## Y2Os (space group I4/mmm)
r²SCAN+rVV10 results
interlayer slip barrier per unit area: 13.43 meV/Å^2
interlayer sliding barrier (at the harder gap if there are two): 13.43 meV/Å^2

## sodium hexabromorhenate(IV) (space group R-3)
r²SCAN+rVV10 results
interlayer slip barrier per unit area: 2.66 meV/Å^2

## In10Ga4Se21 (space group P31c)
r²SCAN+rVV10 results
interlayer slip barrier per unit area: 0.83 meV/Å^2

## MnPd3Te8 (space group C2/m)
r²SCAN+rVV10 results
interlayer slip barrier per unit area: 11.35 meV/Å^2
interlayer sliding barrier (at the harder gap if there are two): 11.35 meV/Å^2

## Sb3AsTe6 (space group Cm)
r²SCAN+D4 results
interlayer slip barrier per unit area: 2.23 meV/Å^2
interlayer sliding barrier (at the harder gap if there are two): 2.23 meV/Å^2

## Ga6ThTe8 (space group P-3m1)
r²SCAN+D4 results
interlayer slip barrier per unit area: 1.62 meV/Å^2
interlayer sliding barrier (at the harder gap if there are two): 1.62 meV/Å^2

## bismuth diselenide (space group C2/m)
r²SCAN+D4 results
interlayer slip barrier per unit area: 2.42 meV/Å^2
interlayer sliding barrier (at the harder gap if there are two): 2.42 meV/Å^2

## TiSe5 (space group Cmcm)
vdW-DF3-opt2 results
interlayer slip barrier per unit area: 3.63 meV/Å^2
interlayer sliding barrier (at the harder gap if there are two): 3.63 meV/Å^2

## 1T-platinum(IV) selenide
optB88-vdW results
interlayer slip barrier per unit area: 6.27 meV/Å^2
interlayer sliding barrier (at the harder gap if there are two): 6.27 meV/Å^2

## Gd2Os (space group I4/mmm)
r²SCAN+rVV10 results
interlayer slip barrier per unit area: 7.54 meV/Å^2
interlayer sliding barrier (at the harder gap if there are two): 7.54 meV/Å^2

## Li2MoBr6 (space group R-3)
r²SCAN+rVV10 results
interlayer slip barrier per unit area: 1.34 meV/Å^2
interlayer sliding barrier (at the harder gap if there are two): 1.34 meV/Å^2

## Nb3TeIBr3Cl3 (space group Cm)
r²SCAN+rVV10 results
interlayer slip barrier per unit area: 3.26 meV/Å^2
interlayer sliding barrier (at the harder gap if there are two): 3.26 meV/Å^2